Simulation summary

| Crystal | Symmetry | Method | Electron occupation of the 5p subshell per tin atom | Sn 5p-band center vs. E_F (occupied states) [eV] |
|---|---|---|---|---|
| Sc3Zn4Sn2 | C2/m, #12 | r2SCAN | 3.7 | -2.96 |